Q: What does DFT-r2SCAN give for In4Sb2S9 in P-3c1?
A: The E above hull is 82 meV/atom, the atomization energy per atom is 3.29 eV atom⁻¹, the D_calc is 4.68 g/cm³ and the formation energy per atom including spin-orbit coupling is -0.530 eV atom⁻¹.

Task: estimate the DFT-r2SCAN result for La₃Al₄Sn₂ in C2/m, #12.
Answer: elastic constant C11 122 GPa, elastic constant C12 41.2 GPa, elastic constant C13 23.6 GPa, elastic constant C22 151 GPa, elastic constant C23 38.6 GPa and elastic constant C33 135 GPa

Task: estimate the DFT-r2SCAN result for BaSr4Ir in C2/c.
Answer: maximum barium nuclear quadrupole resonance (NQR) frequency 5.93 MHz

Task: estimate the r2SCAN+rVV10 and r2SCAN result for C6H12CaO14P2 in P-1.
Answer: Fröhlich α (electrons) 7.92 and averaged LO-phonon energy ELO 56 meV

Task: estimate the DFT-PBEsol result for BeZnSe₂ in Cm, #8 (ε_[010] = -0.8%, uniaxial).
Answer: mean atomic volume 19.4 Å³/atom

Q: What does MACE-MPA-0 (machine-learned potential) give for Y3NiZn2Al3 in P-62m?
A: The softest optical mode frequency at q = 0 (negative if unstable) is 101.7 cm-1.

Q: What does HSE06 + spin-orbit coupling give for p-type carriers in Y₂ZnS₄ in Pnma, #62?
A: The Seebeck coefficient α for a doping density of 1e+18/cm³ at 900 K is 679 μV/K, the Seebeck coefficient α for a doping density of 1e+19/cm³ at 900 K is 481 μV/K, the Seebeck coefficient α for a doping density of 1e+20/cm³ at 900 K is 288 μV/K and the Seebeck coefficient α for a doping density of 1e+21/cm³ at 900 K is 117 μV/K.

Q: What does r2SCAN with HSE06 band edges give for Er at the Tb position (Er_Tb) in xenotime terbium phosphate (Δμ at the growth limit of lowest defect ΔHf) (remark: further charges may be stable)?
A: The formation energy with the Fermi level at midgap is 0.08 eV.

Task: estimate the r2SCAN+rVV10 result for the (0001) surface of NiSe in P63/m (5.6 Å film).
Answer: WF 5.15 eV

Q: What does DFT-r2SCAN give for YNiSb in P6₃/mmc, #194?
A: The softest optical mode frequency at q = 0 (negative if unstable) is -66.87 cm-1.

Task: estimate the DFT-r2SCAN result for Ti₅Ta₄W₂ in P1̄, #2.
Answer: electronic DOS at the Fermi energy 1.22 per eV per atom

Task: estimate the DFT-r2SCAN result for Li₆NI₂F in Pmmn, #59.
Answer: DOS effective mass md* of the conduction band 0.39 m0, electron effective density of states (Nc) at 300 K 6.1e+18 cm^-3, CB1–CB2 separation 0.75 eV, hole effective mass mp* 4.3 m0, mh* (DOS) 8.0 m0 and Nv at 300 K 5.7e+20 cm^-3

Task: estimate the DFT-r2SCAN result for BaRhSn3 in I4mm.
Answer: absorption cross section per unit volume of a small sphere in water from 400 to 700 nm 18 μm²/μm³ and absorption cross section per unit volume of a small sphere in water from 700 to 1350 nm 5.7 μm²/μm³

Q: What does r2SCAN+rVV10 give for LaPSe₄ in P2₁/m, #11?
A: The mh* (DOS) is 3.8 m0, the Nv at 300 K is 1.9e+20 cm^-3 and the energy separation between the two highest valence bands is 0.09 eV.

Q: What does rVV10 give for TiSTe in P2/m, #10?
A: The softest optical mode frequency at q = 0 (negative if unstable) is 75.55 cm-1.

Q: What does DFT-r2SCAN give for IrGe in Pnma, #62?
A: The D_calc is 14.05 g/cm³, the energy relative to competing phases is -16 meV/atom, the atomization energy per atom is 5.82 eV atom⁻¹ and the electronic DOS g(EF) is 0.52 per eV per atom.